First-principles data

Q: What does DFT-r2SCAN give for Li₅₉RhNb₁₂O₆₀ (P2/m)?
A: The conventional cell volume (Z = 1) is 1276 Å³.

Task: estimate the GFN1-xTB (tight binding) result for hexagonal close-packed elemental ruthenium.
Answer: conventional cell volume 28.11 Å³ and number of atoms in the cell 2

Q: What does DFT-r2SCAN give for AgInSn₂ (P-6m2)?
A: The cell volume (8 atoms) is 208.3 Å³ and the volume per atom is 26.04 Å³.

Task: estimate the PBE+D3 result for Si (Pm-3m).
Answer: unit cell volume 15.91 Å³ and number of atoms in the cell 1

Task: estimate the DFT-HSE06 result for InAlPSb (R3m).
Answer: unit-cell volume (hexagonal axes) 657.3 Å³ and number of formula units Z 6

Task: estimate the DFT-PBEsol result for InPS₂Se₂ (C2).
Answer: unit cell volume 307.2 Å³ and number of atoms in the cell 12

Task: estimate the DFT-PBE result for MgGaTe2I (P2/m).
Answer: unit cell volume (Z = 1) 165.9 Å³

Q: What does DFT-r2SCAN give for RaNbO₃ (Pm-3m)?
A: The unit cell volume (Z = 1) is 71.20 Å³.

Q: What does r2SCAN+U give for Li₄FeSi₂O₇ (Cc)?
A: The volume of the unit cell is 567.8 Å³ and the number of formula units Z is 4.

Task: estimate the DFT-PBEsol result for AgCu4CoSn2 (Pmm2).
Answer: conventional cell volume 114.3 Å³ and number of formula units Z 1

Task: estimate the r2SCAN+D3(BJ) result for InGaSeTe (R3m).
Answer: volume of the conventional unit cell (hexagonal axes, 12 atoms) 359.0 Å³ and volume per atom 29.92 Å³

Task: estimate the DFT-r2SCAN result for Y₇Fe₂Te₂ (Imm2).
Answer: unit cell volume 600.4 Å³ and number of atoms in the cell 22